Simulation summary

| formula | space group | system | method | phonon-limited electrical resistivity at 77 K from the Ziman formula [μΩ cm] |
|---|---|---|---|---|
| Sc3TaN4 | P6_3/mmc, no. 194 | spin-orbit: if heavy | the Boltzmann equation for a metal (r²SCAN, scaled by Ziman's formula, with PBEsol's spin-orbit correction) | 0.99 |